DFT results

r2SCAN+rVV10 predicts that orthorhombic SrCaZnSb₂ (#36) has a phonon contribution to the entropy (T = 50 K) of 30.0 J/(mol K), a phonon contribution to the entropy (T = 100 K) of 83.0 J/(mol K), a phonon contribution to the entropy (T = 200 K) of 157.5 J/(mol K), a phonon contribution to the entropy (T = 298 K) of 205.0 J/(mol K), a phonon contribution to the entropy (T = 600 K) of 290.5 J/(mol K) and a phonon contribution to the entropy (T = 1000 K) of 354.0 J/(mol K).
r²SCAN gives NaCl-type terbium mononitride (TbN) a phonon contribution to the entropy (T = 50 K) of 3.8 J/(mol K), a phonon contribution to the entropy (T = 100 K) of 14.4 J/(mol K), a phonon contribution to the entropy (T = 200 K) of 34.6 J/(mol K), a phonon contribution to the entropy (T = 298 K) of 50.4 J/(mol K), a phonon contribution to the entropy (T = 600 K) of 82.2 J/(mol K) and a phonon contribution to the entropy (T = 1000 K) of 107.0 J/(mol K).
r2SCAN+U gives monoclinic manganese(II) pyrophosphate (Mn2P2O7) (#14) a phonon contribution to the entropy (T = 50 K) of 13 J/(mol K), a phonon contribution to the entropy (T = 100 K) of 50 J/(mol K), a phonon contribution to the entropy (T = 200 K) of 126 J/(mol K), a phonon contribution to the entropy (T = 298 K) of 192 J/(mol K), a phonon contribution to the entropy (T = 600 K) of 341 J/(mol K) and a phonon contribution to the entropy (T = 1000 K) of 470 J/(mol K).
r²SCAN gives cubic magnesium nitride (Mg3N2) (#206) a phonon contribution to the entropy (T = 50 K) of 1.0 J/(mol K), a phonon contribution to the entropy (T = 100 K) of 9.5 J/(mol K), a phonon contribution to the entropy (T = 200 K) of 40.5 J/(mol K), a phonon contribution to the entropy (T = 298 K) of 72.5 J/(mol K), a phonon contribution to the entropy (T = 600 K) of 146.5 J/(mol K) and a phonon contribution to the entropy (T = 1000 K) of 207.0 J/(mol K). When Mg3N2 (Ia-3) is measured, the standard entropy is 21.8 cal/(mol K) (α, 298 K).
r²SCAN predicts that cubic zinc orthotitanate (Zn2TiO4) (#227) has a phonon contribution to the entropy (T = 50 K) of 6.3 J/(mol K), a phonon contribution to the entropy (T = 100 K) of 30.8 J/(mol K), a phonon contribution to the entropy (T = 200 K) of 88.9 J/(mol K), a phonon contribution to the entropy (T = 298 K) of 139.3 J/(mol K), a phonon contribution to the entropy (T = 600 K) of 245.0 J/(mol K) and a phonon contribution to the entropy (T = 1000 K) of 330.4 J/(mol K). Experimentally, it has a standard entropy of 34.6 cal/(mol K) (298 K).
r2SCAN+U predicts that rutile-type manganese difluoride (MnF2) has a phonon contribution to the entropy (T = 50 K) of 6.0 J/(mol K), a phonon contribution to the entropy (T = 100 K) of 21.9 J/(mol K), a phonon contribution to the entropy (T = 200 K) of 54.3 J/(mol K), a phonon contribution to the entropy (T = 298 K) of 79.2 J/(mol K), a phonon contribution to the entropy (T = 600 K) of 127.8 J/(mol K) and a phonon contribution to the entropy (T = 1000 K) of 165.3 J/(mol K). In the lab, it shows a standard entropy of 22.05 cal/(mol K) (298.15 K, calorimetry).
r²SCAN gives half-Heusler ScAuSn (F-43m) a phonon contribution to the entropy (T = 50 K) of 13.2 J/(mol K), a phonon contribution to the entropy (T = 100 K) of 40.2 J/(mol K), a phonon contribution to the entropy (T = 200 K) of 82.2 J/(mol K), a phonon contribution to the entropy (T = 298 K) of 110.1 J/(mol K), a phonon contribution to the entropy (T = 600 K) of 161.1 J/(mol K) and a phonon contribution to the entropy (T = 1000 K) of 199.2 J/(mol K).
r2SCAN+rVV10 predicts that cubic ordered InSb₀.₇₅As₀.₂₅ (#215) has a phonon contribution to the entropy (T = 50 K) of 16.0 J/(mol K), a phonon contribution to the entropy (T = 100 K) of 36.8 J/(mol K), a phonon contribution to the entropy (T = 200 K) of 66.2 J/(mol K), a phonon contribution to the entropy (T = 298 K) of 85.0 J/(mol K), a phonon contribution to the entropy (T = 600 K) of 119.2 J/(mol K) and a phonon contribution to the entropy (T = 1000 K) of 144.6 J/(mol K).